DFT results

Pd(111)/baddeleyite-type HfO2(111) stack / r²SCAN+rVV10 with HSE06 band edges / barrier height ΦBn: 2.47 eV
tetragonal AcRhPO (P4/nmm, tetragonal) / r2SCAN / magnitude of CQ(O): 0.773 MHz / max. NQR freq. (O): 0.232 MHz
monoclinic intermetallic Mg3RhGa4 (C2/m, monoclinic) / r2SCAN / width of the hyperbolic frequency range: 0.00 eV / mean interband ε″ (800–2500 nm): 47
CaMn3V4O12 (C2/m) / r²SCAN+U / Ca 3d projected DOS at the Fermi level (states/eV per Ca atom): 0.005 / Mn 3d projected DOS at the Fermi level (states/eV per Mn atom): 0.012 / V 3d projected DOS at the Fermi level (states/eV per V atom): 0.17 / O 2p projected DOS at the Fermi level (states/eV per O atom): 0.018